Crystal & Symmetry & Theory & Remark & Magnetic moment [μB/formula unit] \\
\hline
CrIr$_3$ & Pm$\bar{3}$m, No. 221 & DFT-HSE06 & doubtful & 1.49 \\
Cs3SbS2F4 & C2 & DFT-r2SCAN & - & 0.00 \\
Tl$_2$Cu(SeO$_4$)$_2$·6H$_2$O Tutton's salt & - & r²SCAN+U & - & 1.00 \\
NiCoPt$_2$ & Cmmm, No. 65 & vdW-DF-cx & - & 3.17 \\
Li$_3$O & Fd$\bar{3}$m, No. 227 & DFT-r2SCAN & - & 0.00 \\
TiAl3-type VPt$_3$ & - & PBE0 & - & 1.1 \\
Hf$_5$CoSn$_3$ & P6$_3$/mcm, No. 193 & DFT-r2SCAN & - & 0.7 \\
Mn$_2$TaO$_6$ & P4$_2$nm, No. 102 & DFT-r2SCAN & - & 0.00 \\
KSrCrO$_3$ & Cmce, No. 64 & PBE+U & - & 0.00 \\
Ca$_5$Te$_4$Se & I4/m, No. 87 & SCAN & - & 0.00 \\
BaPb$_4$WO$_8$ & F$\bar{4}$3m, No. 216 & DFT-r2SCAN & - & 0.00 \\
Ni2C & Cmmm & DFT-r2SCAN & - & 0.00 \\
BaGa$_5$Si$_3$ & P4/nmm, No. 129 & DFT-r2SCAN & - & 0.00 \\
BiZnF$_6$ & P$\bar{3}$1c, No. 163 & DFT-r2SCAN & - & 0.25 \\
Cs$_3$RbPtTe & P2$_1$/m, No. 11 & r²SCAN+rVV10 & - & 0.00 \\
KNiO(PO4) & Pna21 & r²SCAN+U & the magnetic order is undecided & 0.00 \\